{"compound": "Bi impurity in Ir at 800 °C and −0.5 GPa", "method": "VASP (PBE)", "remark": "positive pressure is hydrostatic tension", "exchange barrier [eV]": 0.454, "relaxation volume of the impurity atom [Å^3]": 8.74, "effective attempt frequency [THz]": 1.94, "decimal logarithm of the solute diffusion coefficient in square centimetres per second": -15.35}
{"compound": "Ni impurity in Al at 520 °C and −0.8 GPa", "method": "VASP (PBE)", "remark": "positive pressure is hydrostatic tension", "exchange barrier [eV]": 0.963, "effective attempt frequency [THz]": 1.04, "activation energy Q for solute diffusion [eV]": 1.66, "decimal logarithm of the solute diffusion coefficient in square centimetres per second": -12.84}